Computed values

ScTiSbO6 (space group P-31c), self-trapped hole by DFT (r2SCAN) => trapping energy 0.67 eV, energy level above the valence band maximum 1.84 eV, lattice deformation energy 1.17 eV, migration barrier 0.10 eV
NASICON NaSn2P3O12 (space group R-3c), self-localized hole by DFT (r2SCAN) => trapping energy 0.67 eV, energy level above the valence band maximum 1.98 eV, lattice deformation energy 1.31 eV
triclinic ordered Hf0.875Zr0.125O2 (space group P1), self-localized electron by DFT (r2SCAN) => trapping energy 0.57 eV, E_c − E_t 1.48 eV, lattice deformation energy 0.91 eV
KGaH4 (space group Pnma), self-trapped electron by DFT (r2SCAN) => trapping energy 0.67 eV, E_c − E_t 2.83 eV, lattice deformation energy 2.16 eV
monoclinic Ta2Ca4O9 (space group P21/c), self-localized hole by DFT (r2SCAN) => trapping energy 1.06 eV, energy level above the valence band maximum 2.46 eV, lattice deformation energy 1.40 eV
MgAgAs-type SnNiHf, self-localized hole by DFT (r2SCAN) (remark: no self-trapped carrier was found) => trapping energy 0.00 eV
ZnGa2GeN4 (space group I-42m), self-trapped electron by DFT (r2SCAN) (remark: no self-trapped carrier was found) => trapping energy 0.00 eV
triclinic C10H6N2O4 (space group P-1), self-localized hole by r²SCAN+rVV10 (remark: no self-trapped carrier was found) => trapping energy 0.00 eV
C20H4F10O6 (space group P21/c), self-trapped hole by r²SCAN+rVV10 => trapping energy 0.24 eV, energy level above the valence band maximum 0.52 eV, lattice deformation energy 0.28 eV, migration barrier 0.24 eV
monoclinic BeLiN (space group P21/c), self-localized electron by DFT (r2SCAN) (remark: no self-trapped carrier was found) => trapping energy 0.00 eV
monoclinic SnPO3F (space group P21/c), self-localized hole by r²SCAN+rVV10 => trapping energy 0.72 eV, energy level above the valence band maximum 2.41 eV, lattice deformation energy 1.69 eV, migration barrier 0.41 eV
orthorhombic AuLaBaSeS2 (space group Cmcm), self-localized electron by r²SCAN+rVV10 (remark: no self-trapped carrier was found) => trapping energy 0.00 eV
luzonite-type In0.25Ga0.75P, self-localized hole by DFT (r2SCAN) (remark: no self-trapped carrier was found) => trapping energy 0.00 eV
triclinic Hg2P2O7·2H2O (space group P-1), self-localized hole by DFT (r2SCAN) => trapping energy 0.68 eV, energy level above the valence band maximum 1.87 eV, lattice deformation energy 1.19 eV, migration barrier 0.30 eV
orthorhombic BaP10 (space group Cmc21), self-localized hole by DFT (r2SCAN) (remark: no self-trapped carrier was found) => trapping energy 0.00 eV
GeSi7 (space group P-43m), self-trapped hole by DFT (r2SCAN) (remark: no self-trapped carrier was found) => trapping energy 0.00 eV
SrCa(CO3)2 (space group Pmc21), self-trapped hole by DFT (r2SCAN) => trapping energy 0.97 eV, energy level above the valence band maximum 2.29 eV, lattice deformation energy 1.32 eV, migration barrier 0.34 eV
orthorhombic Ag2SO4 (space group Fddd), self-trapped electron by DFT (r2SCAN) (remark: no self-trapped carrier was found) => trapping energy 0.00 eV
Ba3MgSb2O9 (space group P63/mmc), self-trapped hole by DFT (r2SCAN) => trapping energy 0.45 eV, energy level above the valence band maximum 1.52 eV, lattice deformation energy 1.07 eV
stannite Cu2CdSiTe4 (space group I-42m), self-trapped electron by r²SCAN+rVV10 (remark: no self-trapped carrier was found) => trapping energy 0.00 eV
hexagonal GaZnLa3Se7 (space group P63), self-localized hole by r²SCAN+rVV10 (remark: no self-trapped carrier was found) => trapping energy 0.00 eV
tetragonal BeZnGe2N4 (space group I-4), self-localized hole by DFT (r2SCAN) (remark: no self-trapped carrier was found) => trapping energy 0.00 eV
BaSnSi3O9 (space group P-6c2), self-trapped hole by DFT (r2SCAN) => trapping energy 0.74 eV, energy level above the valence band maximum 2.05 eV, lattice deformation energy 1.31 eV, migration barrier 0.17 eV
hexagonal Ta6Sr3Si4O26 (space group P-62m), self-localized electron by DFT (r2SCAN) (remark: no self-trapped carrier was found) => trapping energy 0.00 eV